At the PBEsol level, half-Heusler ScPdSb (F-43m) shows a volume of 21 Å3/atom. According to a learned potential, on a structure that the potential relaxed and DFT didn't, triclinic Zr₂SeS₂ (P1̄) has a MLIP-relaxed volume (no DFT relaxation) of 21.20 Å3/atom, a formation energy from a machine-learning potential on its own relaxed structure without DFT relaxation of -1.708 eV/atom and a ΔE_MLIP vs. competing phases (MLIP-relaxed, not DFT-relaxed) of 49 meV/atom.